{"formula": "Cu2InAlO4", "sg": "C2/m", "xc": "r2SCAN", "wavenumber of the lowest-lying optical phonon at the Brillouin zone centre (negative if imaginary) [cm^-1]": 104.5, "orientation-averaged linear thermal expansion coefficient α_L(300 K) [×10⁻⁶ K⁻¹]": 5.049, "mean Gruneisen parameter ⟨γ⟩ (300 K)": 0.857, "heat capacity C_p at 300 K [J/(mol K)]": 152.80, "entropy at 298.15 K [J/(mol K)]": 162.80}
{"formula": "Pd3As", "sg": "No. 82", "xc": "r2SCAN", "energy above the convex hull [meV atom⁻¹]": 0.0, "E_coh [eV per atom]": 4.16, "N(E_F) [per eV per atom]": 0.38, "bare linear specific-heat coefficient γ_b [mJ/(mol K²)]": 3.60, "density [g/cc]": 10.69, "measured": "density = 10.88 g/cm³ (Fe3P type)"}
{"formula": "MgIn4SnS8", "sg": "R3m", "xc": "r2SCAN", "C_V,m at 50 K [J/(mol K)]": 99, "C_V,m at 100 K [J/(mol K)]": 207, "C_V,m at 200 K [J/(mol K)]": 298, "C_V,m at 298 K [J/(mol K)]": 323, "C_V,m at 600 K [J/(mol K)]": 343, "C_V,m at 1000 K [J/(mol K)]": 347}
{"formula": "Cu6ZnGe", "sg": "No. 187", "xc": "r2SCAN", "energy above the convex hull [meV atom⁻¹]": 10, "E_coh [eV per atom]": 3.62, "N(E_F) [per eV per atom]": 0.29, "bare linear specific-heat coefficient γ_b [mJ/(mol K²)]": 5.52, "density [g/cc]": 8.91}
{"formula": "Sc4CoPt2Zn", "sg": "R-3m", "xc": "r2SCAN", "energy above the convex hull [meV atom⁻¹]": 5, "E_coh [eV per atom]": 5.08, "N(E_F) [per eV per atom]": 0.41, "bare linear specific-heat coefficient γ_b [mJ/(mol K²)]": 7.68, "density [g/cc]": 8.29, "formation energy with SOC [eV per atom]": -0.865}
{"formula": "SmZnPO", "sg": "No. 166", "xc": "r2SCAN", "C_V,m at 50 K [J/(mol K)]": 21.2, "C_V,m at 100 K [J/(mol K)]": 48.0, "C_V,m at 200 K [J/(mol K)]": 76.8, "C_V,m at 298 K [J/(mol K)]": 87.6, "C_V,m at 600 K [J/(mol K)]": 96.4, "C_V,m at 1000 K [J/(mol K)]": 98.4}
{"formula": "CaNiO3", "sg": "No. 63", "xc": "r2SCAN, harmonic", "upper bound over lower bound of the lowest forbidden phonon frequency range (DFT-r2SCAN, 1 if there is none)": 1, "DFT-r2SCAN zero point energy [meV atom⁻¹]": 73.1, "r2SCAN phonon entropy S_ph(298 K) [J/(mol K)]": 74.5, "harmonic ρc_v(298 K) from r2SCAN [MJ/(m³·K)]": 3.07}
{"formula": "Pd3AgZn12", "sg": "No. 123", "xc": "r2SCAN", "energy above the convex hull [meV atom⁻¹]": 30, "E_coh [eV per atom]": 2.32, "N(E_F) [per eV per atom]": 0.28, "bare linear specific-heat coefficient γ_b [mJ/(mol K²)]": 10.4, "density [g/cc]": 8.93}
{"formula": "Zr3TiCo4Ge4", "sg": "No. 6", "case": "under uniaxial strain of +2.4% in the [100] direction, other dimensions fixed", "xc": "PBEsol+DMFT", "linear specific heat coefficient γ [mJ/(mol K²)]": 26.93}
{"formula": "CoAl", "sg": "No. 156", "xc": "PBEsol+DMFT", "linear specific heat coefficient γ [mJ/(mol K²)]": 15.304}
{"formula": "BaNiGa", "sg": "No. 198", "xc": "r2SCAN", "energy above the convex hull [meV atom⁻¹]": 28, "E_coh [eV per atom]": 3.52, "N(E_F) [per eV per atom]": 0.71, "bare linear specific-heat coefficient γ_b [mJ/(mol K²)]": 5.01, "density [g/cc]": 5.98}
{"formula": "Mg4Ni3In8", "sg": "P-4m2", "xc": "r2SCAN", "energy above the convex hull [meV atom⁻¹]": 77, "E_coh [eV per atom]": 2.77, "N(E_F) [per eV per atom]": 0.45, "bare linear specific-heat coefficient γ_b [mJ/(mol K²)]": 15.9, "density [g/cc]": 6.42}